| Formula | Method | E above hull [meV per atom] | Cohesive energy [eV per atom] | Calculated density [g/cm3] | Formation enthalpy with spin-orbit coupling [eV per atom] | experiment |
|---|---|---|---|---|---|---|
| wurtzite aluminum antimonide | r²SCAN+rVV10 | 8 | 3.50 | 4.23 | -0.228 | AlSb (F-43m): cohesive energy 160 kcal/mol, density 4218 kg/m³ (298 K), formation enthalpy -50.2 kJ/mol |